| Formula | Space group | Method | Orbital moments (spins along b, Ni) [μB] |
|---|---|---|---|
| monoclinic Ni2Co3Ta2 | C2/m | r2SCAN + spin-orbit coupling | 0.002 |